Computed values

DFT (r2SCAN) predicts that La1 N3 W1 in P4/mbm has a Fermi-level DOS including spin-orbit effects of 0.19 per eV per atom and a cohesive energy with SOC of 6.32 eV per atom. DFT (r2SCAN) predicts that B1 In1 Ir2 Ni1 in P4/mmm has a Fermi-level DOS including spin-orbit effects of 0.26 per eV per atom. DFT (r2SCAN) predicts that Pd6 Sc1 Sn2 in C2/m has a Fermi-level DOS including spin-orbit effects of 0.34 per eV per atom. DFT (r2SCAN) gives Al3 Au4 La2 Si1 in P-4m2 a Fermi-level DOS including spin-orbit effects of 0.48 per eV per atom. r2SCAN+rVV10 predicts that Se1 Sn1 Te1 in C2/m has a Fermi-level DOS including spin-orbit effects of 0.06 per eV per atom. DFT (r2SCAN) gives Bi2 Co2 Y7 in Imm2 a Fermi-level DOS including spin-orbit effects of 0.64 per eV per atom. r2SCAN+rVV10 gives S2 Se3 Sn4 in C2/m a Fermi-level DOS including spin-orbit effects of 0.34 per eV per atom. DFT (r2SCAN) predicts that Ni4 Pt4 V3 in Immm has a Fermi-level DOS including spin-orbit effects of 0.98 per eV per atom and a cohesive energy with SOC of 5.19 eV per atom. DFT (r2SCAN) predicts that Pd3 Pt4 V1 in C2/m has a Fermi-level DOS including spin-orbit effects of 0.89 per eV per atom. DFT (r2SCAN) gives Ba3 Ca1 Ir2 O9 in P-3m1 a Fermi-level DOS including spin-orbit effects of 0.21 per eV per atom. DFT (r2SCAN) predicts that Bi1 In2 Sn4 in Cmmm has a Fermi-level DOS including spin-orbit effects of 0.52 per eV per atom. DFT (r2SCAN) predicts that Al2 La8 Sn1 in Immm has a Fermi-level DOS including spin-orbit effects of 1.09 per eV per atom. DFT (r2SCAN) gives Ba2 Pt1 Sr2 in P4/mmm a Fermi-level DOS including spin-orbit effects of 0.74 per eV per atom. DFT (r2SCAN) gives Au4 Ba1 La1 in P6/mmm a Fermi-level DOS including spin-orbit effects of 0.65 per eV per atom. DFT (r2SCAN) gives Ag1 Pd2 Pt5 in Pbam a Fermi-level DOS including spin-orbit effects of 1.40 per eV per atom. r2SCAN+rVV10 predicts that Ba2 Bi4 In2 Y1 in C2/m has a Fermi-level DOS including spin-orbit effects of 0.34 per eV per atom. r2SCAN+rVV10 predicts that Bi2 Mg1 Y1 in P4/nmm has a Fermi-level DOS including spin-orbit effects of 0.29 per eV per atom. DFT (r2SCAN) gives LuThS2 in R-3m a Fermi-level DOS including spin-orbit effects of 0.49 per eV per atom. DFT (r2SCAN) predicts that Ni5 Pd2 Pt2 in C2/m has a Fermi-level DOS including spin-orbit effects of 1.10 per eV per atom. DFT (r2SCAN) gives Rh4 Sc5 Sn1 in P4/mmm a Fermi-level DOS including spin-orbit effects of 0.30 per eV per atom. DFT (r2SCAN) gives Bi2 In1 P2 Pd7 in I4/mmm a Fermi-level DOS including spin-orbit effects of 0.32 per eV per atom. r2SCAN+rVV10 predicts that As1 Si1 Te2 Ti2 in P-4m2 has a Fermi-level DOS including spin-orbit effects of 0.33 per eV per atom. DFT (r2SCAN) gives Co1 Ir1 Ni1 Ta1 in Pmmm a Fermi-level DOS including spin-orbit effects of 0.28 per eV per atom and a cohesive energy with SOC of 6.19 eV per atom. DFT (r2SCAN) gives Mg6IrPt5 in Cmmm a Fermi-level DOS including spin-orbit effects of 0.25 per eV per atom and a cohesive energy with SOC of 4.31 eV per atom. DFT (r2SCAN) gives Al3 Co4 Ta1 in I4/mmm a Fermi-level DOS including spin-orbit effects of 0.25 per eV per atom and a cohesive energy with SOC of 5.10 eV per atom. DFT (r2SCAN) predicts that Tl2Cu2SeS3 in C2 has a Fermi-level DOS including spin-orbit effects of 0.017 per eV per atom. DFT (r2SCAN) gives MgInSn4 in P21/c a Fermi-level DOS including spin-orbit effects of 0.46 per eV per atom. DFT (r2SCAN) predicts that Mg4 Pt2 Y5 in Pbam has a Fermi-level DOS including spin-orbit effects of 0.88 per eV per atom and a cohesive energy with SOC of 4.01 eV per atom. DFT (r2SCAN) gives HfV6Sn6 in P6/mmm a Fermi-level DOS including spin-orbit effects of 0.40 per eV per atom. DFT (r2SCAN) gives Hf1 Zn2 Zr3 in P4/mmm a Fermi-level DOS including spin-orbit effects of 0.81 per eV per atom and a cohesive energy with SOC of 4.48 eV per atom. DFT (r2SCAN) predicts that Sb1 Sc4 Si1 in C2/c has a Fermi-level DOS including spin-orbit effects of 0.76 per eV per atom. r2SCAN+rVV10 predicts that K3PtP2 in C2/c has a Fermi-level DOS including spin-orbit effects of 0.13 per eV per atom and a cohesive energy with SOC of 3.10 eV per atom.